potassium lanthanum cerium telluride (K₃La₂CeTe₆) (C2/m, No. 12) was studied in r²SCAN+rVV10, where its magnetic moment per atom equals 0.1 μB per atom.
K3AgF6 (P21/c) was studied in r2SCAN meta-GGA, where its valence band effective density of states Nv at room temperature equals 1.3e+21 cm⁻³, its E(VB) − E(VB−1) in the spin channel of the valence-band maximum equals 0.00 eV and its energy offset to the valence-band maximum of the other spin channel equals 0.98 eV.